Within r²SCAN, RbBa$_3$Ca$_{12}$Nb$_{16}$O$_{48}$ (space group Pm) is found to have a V/N of 12.7 Å^3/atom. Within r2SCAN+U, Rb6Mn3Cl14 (space group P3) is found to have a V/N of 33.7 Å^3/atom.